compound & theory & result \\
\hline
TaO$_{2}$(110) [P4$_{2}$/mnm] on top of LaAlO$_{3}$(110) [Pm-3m] & r2SCAN+rVV10 & shortest nearest-neighbour distance across the interface 1.82 Å; interfacial dipole 0.16 eV \\
Al(100) [Fm-3m] on top of MgS(100) [Fm-3m] & r2SCAN+rVV10 & shortest nearest-neighbour distance across the interface 2.52 Å; interfacial dipole 0.405 eV \\
ScSb(100) [Fm-3m] on top of YInO$_{3}$(10-10) [P6$_{3}$cm] & r2SCAN+rVV10 & shortest nearest-neighbour distance across the interface 1.91 Å; interfacial dipole 0.76 eV \\
TaAs$_{2}$(10-1) [C2/m] on top of BaMg$_{2}$Bi$_{2}$(0001) [P-3m1] & r2SCAN+rVV10 & shortest nearest-neighbour distance across the interface 2.60 Å \\
Cu$_{3}$NbS$_{4}$(110) [P-43m] on top of LaFeO$_{3}$(100) [Pnma] & r2SCAN+rVV10 & shortest nearest-neighbour distance across the interface 1.94 Å \\
LaGaO$_{3}$(001) [Pnma] on top of BiAlO$_{3}$(11-20) [R3c] & r2SCAN+rVV10 & shortest nearest-neighbour distance across the interface 1.92 Å \\
TmMg(110) [Pm-3m] on top of BaNb$_{2}$O$_{6}$(010) [C222$_{1}$] & r2SCAN+rVV10 & shortest nearest-neighbour distance across the interface 2.12 Å; interfacial dipole 0.03 eV \\
P-3m1 Ag2F(10-10) on F-43m ZnSe(100), fit 2 & r2SCAN+rVV10 & shortest nearest-neighbour distance across the interface 1.99 Å; interfacial dipole 0.462 eV \\
HoTl(110) [Pm-3m] on top of BiF$_{3}$(010) [Pnma] & r2SCAN+rVV10 & shortest nearest-neighbour distance across the interface 2.12 Å; interfacial dipole -0.32 eV \\
SrMg(110) [Pm-3m] on top of AlN(10-10) [P6$_{3}$mc] & r2SCAN+rVV10 & shortest nearest-neighbour distance across the interface 2.09 Å; interfacial dipole -0.847 eV \\
Fm-3m NbC(100) on F-43m BeTe(110) & r2SCAN+rVV10 & shortest nearest-neighbour distance across the interface 1.72 Å; interfacial dipole -1.65 eV \\
In(001) [I4/mmm] on top of HgCdTe$_{2}$(001) [P-4m2] [zincblende (100)] & r2SCAN+rVV10 & shortest nearest-neighbour distance across the interface 2.91 Å; interfacial dipole -0.55 eV \\
P4/mmm TiAl(110) on Pm-3m SrTiO3(100) & r2SCAN+rVV10 & shortest nearest-neighbour distance across the interface 2.01 Å; interfacial dipole 0.182 eV \\
SrTl(110) [Pm-3m] on top of NbP(001) [I4$_{1}$md] & r2SCAN+rVV10 & shortest nearest-neighbour distance across the interface 2.95 Å \\
W(100) [Im-3m] on top of Cu$_{2}$HgSiS$_{4}$(110) [Pmn2$_{1}$] & r2SCAN+rVV10 & shortest nearest-neighbour distance across the interface 2.34 Å; interfacial dipole -0.06 eV \\
F-43m GaP(111)B on Fd-3m C(111) & r2SCAN+rVV10 & shortest nearest-neighbour distance across the interface 1.86 Å \\
Ac(111) [Fm-3m] on top of InSe(0001) [P6$_{3}$/mmc] & r2SCAN+rVV10 & shortest nearest-neighbour distance across the interface 3.16 Å; interfacial dipole -2.07 eV \\
Pm-3m TiRu(110) on P3121 B2O3(01-11) & r2SCAN+rVV10 & shortest nearest-neighbour distance across the interface 2.05 Å; interfacial dipole 0.230 eV \\
YMg(100) [Pm-3m] on top of Cu$_{2}$CdGeTe$_{4}$(001) [I-42m] & r2SCAN+rVV10 & shortest nearest-neighbour distance across the interface 2.78 Å; interfacial dipole -1.79 eV \\
NdMg$_{2}$(110) [Fd-3m] on top of Li$_{3}$P(10-11) [P6$_{3}$/mmc] & r2SCAN+rVV10 & shortest nearest-neighbour distance across the interface 2.72 Å; interfacial dipole 0.849 eV \\
C2/m Ni3Sn4(001) on F-43m AlAs(100) & r2SCAN+rVV10 & shortest nearest-neighbour distance across the interface 2.34 Å; interfacial dipole -0.418 eV \\
HgCdTe$_{2}$(001) [P-4m2] [zincblende (100)] on top of GaN(100) [F-43m] & r2SCAN+rVV10 & shortest nearest-neighbour distance across the interface 2.05 Å \\
TaIr$_{3}$(100) [Pm-3m] on top of SrTiO$_{3}$(100) [Pm-3m] & r2SCAN+rVV10 & shortest nearest-neighbour distance across the interface 2.07 Å; interfacial dipole 0.93 eV \\
NbP(101) [I4$_{1}$md] on top of CaMg$_{2}$N$_{2}$(0001) [P-3m1] & r2SCAN+rVV10 & shortest nearest-neighbour distance across the interface 1.95 Å; interfacial dipole 2.41 eV \\
La(0001) [P6$_{3}$/mmc] on top of Ca$_{4}$Bi$_{2}$O(001) [I4/mmm] & r2SCAN+rVV10 & shortest nearest-neighbour distance across the interface 3.60 Å; interfacial dipole 0.83 eV \\
NdMg$_{2}$(110) [Fd-3m] on top of LaCuOSe(100) [P4/nmm] & r2SCAN+rVV10 & shortest nearest-neighbour distance across the interface 2.28 Å; interfacial dipole 0.28 eV \\
Y$_{3}$Al$_{5}$O$_{12}$(110) [Ia-3d] on top of AlSb(110) [F-43m] & r2SCAN+rVV10 & shortest nearest-neighbour distance across the interface 1.76 Å \\
P-3m1 PtTe2(0001) on P-421m BaSe3(101) & r2SCAN+rVV10 & shortest nearest-neighbour distance across the interface 3.11 Å; interfacial dipole 0.46 eV \\
I41/amd Sn(100) on R-3m Bi2GeTe4(0001) & r2SCAN+rVV10 & shortest nearest-neighbour distance across the interface 3.31 Å \\
MgF$_{2}$(101) [P4$_{2}$/mnm] on top of PdF$_{4}$(010) [Fdd2] & r2SCAN+rVV10 & shortest nearest-neighbour distance across the interface 1.93 Å \\
PtCoO$_{2}$(01-12) [R-3m] on top of Te(10-10) [P3$_{1}$21] & r2SCAN+rVV10 & shortest nearest-neighbour distance across the interface 2.62 Å; interfacial dipole 0.49 eV \\
TiO(20-1) [C2/m] on top of CuAlTe$_{2}$(110) [I-42d] & r2SCAN+rVV10 & shortest nearest-neighbour distance across the interface 2.59 Å; interfacial dipole -1.66 eV \\